DFT results

cubic PtSn2 (111) deposited on orthorhombic CaTiO3 (010) | r2SCAN+rVV10 (remark: this method failed a lab check: work of separation) | work per unit area to separate the interface into two free surfaces: 0.79 J m-2
monoclinic BeB2C2 [Pm] | diffusion Monte Carlo on cohesion (with LDA's fixed nodes, against r2SCAN) | DMC correction to E_coh: -0.16 eV/atom